Calculated properties

[SevenNet-0 (machine-learned potential)] LiMg5O3F5 in R3m, rhombohedral: conventional cell volume (hexagonal axes) = 476.1 Å³, number of atoms in the cell = 42, volume per atom = 11.34 Å³
[r2SCAN] RbBiRu2O6 in P4/mmm: conventional cell volume (Z = 1) = 122.7 Å³, volume per atom = 12.27 Å³
[SevenNet-l3i5 (machine-learned potential)] Hf4C3 in R-3m, rhombohedral: conventional cell volume (hexagonal axes) = 299.5 Å³, number of formula units Z = 3
[PBE] Cs2Zn3N2Te in P6/mmm: conventional cell volume = 251.2 Å³, number of atoms in the cell = 8, volume per atom = 31.40 Å³
[PBEsol] Na2Hg2AsP in P-4m2, tetragonal: conventional cell volume = 134.1 Å³, number of formula units Z = 1
[BEEF-vdW] Nb4Rh4AsP3 in Pm, monoclinic: conventional cell volume = 176.7 Å³, number of formula units Z = 1
[MACE-MPA-0 (machine-learned potential)] Co3Fe2Pt in P3m1: conventional cell volume = 75.07 Å³, number of formula units Z = 1
[r2SCAN] YSc3O6 in P21/m, monoclinic: conventional cell volume = 230.2 Å³, number of formula units Z = 2